Computed values

Calculations on Mg₂Zn₅S₇ [R3m, No. 160] with PBEsol+D3(BJ) yield a unit cell volume (hexagonal axes, Z = 3) of 839.2 Å³ and a volume per atom of 19.98 Å³. With vdW-DF-cx, we obtain for α-Ti [P6₃/mmc, No. 194] a unit-cell volume of 33.79 Å³ and a number of atoms in the cell of 2. Calculations on Cs4Sn2Br3ClI4 [C2/m] with DFT-HSE06 yield a cell volume V of 1305 Å³, a number of formula units Z of 2 and a volume per atom of 46.60 Å³. With PET-OMat-S (machine-learned potential), we obtain for HgCd2S2Se [P3m1] a unit cell volume (6 atoms) of 165.9 Å³.